Computed values

r2SCAN predicts that La$_3$NbO$_7$ [C222$_1$] has an a of 7.773 Å, a b of 11.05 Å and a lattice constant c of 7.825 Å.

r2SCANh gives cubic perovskite BaSnO$_3$ an a of 4.118 Å. In experiments on BaSnO3 (Pm-3m), a = 4.115 Å (cubic perovskite).